DFT results

crystal & space group & system & functional & remark & result \\
\hline
Ag$_{2}$Zn$_{2}$Ga$_{3}$ & C2/m & - & DFT-r2SCAN & - & mean atoms-in-molecules (AIM) charge on Ag -0.27 e; mean atoms-in-molecules (AIM) charge on Zn 0.17 e; mean atoms-in-molecules (AIM) charge on Ga 0.06 e \\
monoclinic strontium iron tungstate & - & - & r2SCAN+U shifted to the HSE06 gap & - & RI (long-wavelength limit) 2.20; ion-clamped dielectric constant 4.86; real refractive index (589 nm) 2.43; static electronic birefringence 0.068; birefringence at a wavelength of 589 nm 0.238; direct absorption onset at α = 1 μm⁻¹ 2.15 eV \\
YbPb$_{3}$ & Pm$\bar{3}$m & - & DFT-r2SCAN & - & 6p orbital population per Pb atom (occupied states) 2.3; band center ε_6p − E$_{F}$ of occupied Pb states -2.68 eV \\
Cmcm Nb2B3(010) on R-3c Ga2O3(01-12) & - & - & r2SCAN+rVV10 with HSE06 band edges & this method failed a lab check: a barrier's change between two metals on one substrate & electron barrier height 0.804 eV; hole barrier height 3.83 eV \\
TiTa2Ru & I4/mmm & - & DFT-HSE06 & - & density of states within about 0.2 eV of the Fermi energy 0.489 states/eV per atom \\
Ta3Mo & Immm & neutral Ta vacancy (site 1 of 2), 36-atom cell, Ta-rich & DFT-PBEsol & doubtful & ΔE$_{f}$ 4.42 eV \\
HfMoV4 & F-43m & - & DFT-r2SCAN & - & ρ 8.788 g/cm^3; mean nearest-neighbor separation 2.658 Å; a 7.123 Å; mean distance between the molybdenum site and the 16 closest atoms 2.987 Å \\
LaScIr$_{4}$ & F$\bar{4}$3m & - & DFT-r2SCAN & - & wavelength of the dip in reflectivity 540 nm; R at the reflectance dip 65 % \\
SrNi$_{6}$Si$_{4}$ & P$\bar{6}$m2 & - & DFT-r2SCAN & - & nearest-neighbour bond length d(Ni–Si) 2.31 Å; nearest-neighbour bond length d(Sr–Si) 2.97 Å \\
Cu5Sb2 & Ibam & - & DFT-r2SCAN & - & wavelength of the dip in reflectivity 720 nm; R at the reflectance dip 54 % \\
Cu(C$_{4}$H$_{4}$N$_{2}$)(SCN) & P2$_{1}$ & - & DFT-r2SCAN & - & refractive index n for polarisation along θ = 73° from z, φ = 0° from x 1.712; refractive index n for polarisation along θ = 17° from z, φ = 180° from x 1.924; n (E ∥ b) 2.182 \\
film of fcc Ni(100) on monoclinic Nb$_{2}$Se$_{3}$(10$\bar{1}$), lattice match 2 & - & - & r2SCAN+rVV10 & - & interface separation energy 1.79 J m-2; shortest interfacial contact distance 2.32 Å; Φ(Ni) − Φ(Nb$_{2}$Se$_{3}$) 0.281 eV \\
PrRhIn$_{5}$ & P4/mmm & - & DFT-r2SCAN & 4f levels left out & calculated band-gap energy 0.00 eV \\
Y$_{2}$HfO$_{5}$ & Pnma & - & DFT-r2SCAN & - & net magnetization 0.00 μB per atom \\
LaYScAlO$_{6}$ & P4$_{2}$/n & - & DFT-r2SCAN & - & V/N 11.7 A^3/atom \\
C16H24N6O8 & P-1 & - & r2SCAN+rVV10 & - & bulk elastic modulus 30 GPa \\
FrSrAt$_{3}$ & Cmcm & - & r2SCAN+rVV10 & - & mean Fr Bader volume 45.8 Å3; mean Sr Bader volume 21.2 Å3; mean At Bader volume 62.2 Å3 \\
PuMoF$_{6}$ & C2/m & - & r2SCAN+U & - & electron effective mass along the b axis 20 m0; m$_{e}$* (5° from [100]) 20 m0 \\
AgScP$_{2}$S$_{6}$ & P$\bar{3}$1c & point defect $\mathrm{Vac_{P}}$ & r2SCAN+rVV10 with HSE06 band edges & - & (+/0) charge transition level above the VBM 1.49 eV; (+/0) charge transition level below the CBM 1.48 eV; (0/−) charge transition level above the VBM 1.49 eV; (0/−) charge transition level below the CBM 1.47 eV \\
beta-YF3-type ytterbium fluoride & - & at 600 K & DFT-r2SCAN & - & frequency below which phonons contribute 50% of κ$_{L}$ 56 cm⁻¹; frequency below which phonons contribute 90% of κ$_{L}$ 184 cm⁻¹ \\
Tl$_{2}$CrUS$_{4}$ & P2/m & - & DFT-r2SCAN & - & calculated total gap width in the non-metallic spin channel 1.46 eV \\
Ni$_{2}$PdZn$_{3}$ & P4/mmm & - & DFT-r2SCAN & - & bulk elastic modulus 167 GPa \\
BaSb2As & C2/m & - & r2SCAN+rVV10 & - & 5d-projected local density of states at the Fermi level per eV per barium atom 0.10; 5s-projected local density of states at the Fermi level per eV per antimony atom 0.009; 5p-projected local density of states at the Fermi level per eV per antimony atom 0.15; 4s-projected local density of states at the Fermi level per eV per arsenic atom 0.028; 4p-projected local density of states at the Fermi level per eV per arsenic atom 0.082 \\
double perovskite LiLa$_{2}$NbO$_{6}$ & - & - & HSEsol & - & V/N 12.5 A^3/atom \\